Calculations on ScAsO3 [R-3, #148] with vdW-DF-cx yield a total spin moment of 0.00 μB per formula unit.

With PBE+D3(BJ), we obtain for Mo3ReS4Se4 [P3m1, #156] a net moment of 0.00 μB/formula unit.

With r²SCANh, we obtain for Ag2HgSnTeSe3 [P1, #1] a net moment per formula unit of 0.00 μB.

Calculations on Mn2V2Cr3Ru [Pmmm, #47] with r²SCAN (remark: doubtful; another spin order may be lower) yield a net magnetic moment of 2.22 μB per formula unit.

With MS2, we obtain for MnZn [Pm-3m, #221] (remark: other calculations of this phase find no net moment) a magnetic moment per formula unit of 2.82 μB.

With PBE+U, we obtain for CaNiC2O6 [R-3, #148] a net magnetisation of 2.0 μB per formula unit.

With r²SCAN+rVV10, we obtain for KCuTiTe3 [Cmcm] a total spin moment of 0.00 μB/formula unit.

With PBEsol, we obtain for Gd2Ni2In [P4/mbm, #127] (remark: another spin order may be lower) a magnetic moment of 14.20 μB per formula unit.

With r²SCAN, we obtain for BaZnSb2O5 [C2/c, #15] a magnetic moment per formula unit of 0.00 μB.

Calculations on Sr2MnZn2As2O2 [I4/mmm, #139] with r²SCAN yield a total spin moment of 0.00 μB per formula unit.

With r²SCAN+rVV10, we obtain for FrHgPuSe3 [Cmcm] a net magnetic moment of 5.00 μB/formula unit.

Calculations on isoferroplatinum (Pt3Fe) with PW91 (remark: not the ground state) yield a magnetic moment per formula unit of 4.27 μB.

With HSE06, we obtain for CuGaSi2As4 [P-42c, #112] a magnetic moment of 0.00 μB per formula unit.

Calculations on Ni4Au [C2/m, #12] with HSE06 (remark: doubtful: the cell isn't fully relaxed; another spin order may be lower) yield a magnetic moment of 3.77 μB per formula unit.

With r²SCAN+rVV10, we obtain for MoGa31Sn8Sb16Te7I [Cm, #8] (remark: the magnetic order is undecided) a magnetic moment per formula unit of 0.00 μB.

With r²SCAN+D4, we obtain for HfSe [P4/nmm, #129] a net moment per formula unit of 0.00 μB.

With r²SCAN+U, we obtain for Fe4Ti2O9 [C2/c, #15] a magnetic moment of 0.00 μB/formula unit.

Calculations on Cs3SbSe4 [I-43m, #217] with r²SCAN+rVV10 yield a total magnetic moment per formula unit of 0.00 μB.

With r²SCAN, we obtain for KCd2As2 [P-3m1, #164] a total spin moment per formula unit of 0.00 μB.

With HSE06, we obtain for K2Ti2O5 [C2/m] a magnetic moment of 0.00 μB per formula unit.

Calculations on LiCaI3 [R-3] with r²SCAN+rVV10 yield a total spin moment of 0.00 μB per formula unit.

Calculations on PtNi5 [Cmmm] with PBEsol yield a total magnetic moment per formula unit of 3.52 μB.

With PBEsol, we obtain for Na3Li(SO4)2 [C2, #5] a magnetic moment per formula unit of 0.00 μB.

With SCAN+rVV10, we obtain for ScMnFeCoC [Pmmm, #47] (remark: another spin order may be lower) a net magnetisation of 3.10 μB per formula unit.

With r²SCAN, we obtain for AlHf4N3 [P63/mmc, #194] a magnetic moment per formula unit of 0.00 μB.

Calculations on CaNiGa4 [Cmcm, #63] with LDA yield a net magnetic moment of 0.00 μB/formula unit.

Calculations on CdNi2O4 [I41/amd, #141] with PBE yield a net magnetisation of 1.99 μB per formula unit.

With r²SCAN, we obtain for Fe2CoNi2 [Imm2, #44] (remark: another spin order may be lower) a net moment of 8.95 μB/formula unit.

With r²SCAN, we obtain for BaZrTe3 [Pnma] a total magnetic moment of 0.00 μB per formula unit.

Calculations on PNH3Cl3 [P-1, #2] with r²SCAN+D4 yield a magnetic moment of 0.00 μB per formula unit.

Calculations on Ca2CuCl5 [P-1] with r²SCAN+rVV10 yield a magnetic moment per formula unit of 0.00 μB.

With r²SCAN, we obtain for CaCoMnGe2 [I-4m2, #119] (remark: doubtful) a net magnetic moment of 2.29 μB per formula unit.